First-principles data

r2SCAN predicts that Ba3Pt7Ag2 (R-3m) has a CIE 1976 lightness of 80, a CIELAB a* of -1, a yellowness (b*) of 5 and a CIE 1976 a,b chroma of 6. r2SCAN predicts that MnPtRhO6 (P-31c) has a magnetization M of 0.1 Bohr magnetons per atom.